Simulation summary

FrScO2 (P63/mmc)
functional: PET-MAD-S 1.6 (machine-learned potential)
remark: without LO-TO splitting
highest zone-center phonon frequency: 511 cm-1

NaLa(SO4)2 (sodium lanthanum double sulfate) (P-1), Vac_Na^× defect, μ_Na at the Na-rich limit
functional: r2SCAN
unrelaxed formation energy: 6.26 eV
change of net moment: 1 μB

AlGaN2 (P3m1), P3m1 order with 38% unlike pairs
functional: r2SCAN0
remark: doubtful: it includes the strain energy of another functional's geometry
energy relative to the P3m1 order with 25% unlike pairs: 0.218 meV/atom

4H-zinc monosulfide, +1% strain along the [0001] axis, no transverse cell relaxation
functional: DD-r2SCANH
remark: doubtful: the result may owe much to the strain of another method's geometry
calculated smallest direct gap: 3.670 eV
expt.: unstrained ZnS (4H, P63mc): band gap = 3.85 eV

Rb4Fe2O5 (C2/c)
functional: r2SCAN
mean field temperature: 865 K
Curie Weiss temperature: -891 K
magnon bandwidth: 93 meV

Cu(OH)Br (P41212)
functional: r2SCAN+rVV10
volume: 14.8 Å³/atom

Ba3Pd4Zn2In2 (P-3m1)
functional: r2SCAN
width of hyperbolic range: 0.00 eV
mean interband ε2 from 800 to 2500 nm: 30

cubic barium difluoride (Fm-3m), H_i defect, in the growth environment that most promotes this defect
functional: r2SCAN with HSE06 band edges
formation energy with Fermi level at valence band top (charge +1): -3.04 eV
formation energy with Fermi level at valence band top (charge 0): 2.96 eV
formation energy with Fermi level at valence band top (charge -1): 8.18 eV

LiTlNd2Mo4O16 (C2/c), Mg on Nd's site
functional: HSE06
remark: further charges may be stable; 4f levels left out
transition level above valence band (0/-1): 0.62 eV
transition level below conduction band (0/-1): 3.19 eV

K2NiH6 (Fm-3m)
functional: r2SCAN
volume: 13.8 Å³/atom

YIn3 on diamond(111)
functional: r2SCAN with HSE06 band edges
remark: this method failed its lab check
electron barrier: 4.08 eV
hole barrier: 1.22 eV

AuSiTe (Pnma)
functional: HSE06
calculated band gap: 0.00 eV

α-lanthanum metaborate
functional: r2SCAN
remark: without LO-TO splitting
highest zone-center phonon frequency: 1417 cm-1

Mn2(PO4)Cl (Pna21)
functional: r2SCAN+U shifted to the HSE06 gap
refractive index at long wavelengths: 1.73
electronic permittivity: 3.00
refractive index at 589 nm: 1.75
birefringence at long wavelengths: 0.016
birefringence at 589 nm: 0.018
Abbe number: 50

TaRuNiCu (Pmmm), -0.8% biaxial strain in the (001) plane
functional: HISS
lowest optical phonon at the zone centre (negative if imaginary): 125.7 cm⁻¹

W2VSi6 (Fmmm)
functional: HISS
calculated band gap: 0.00 eV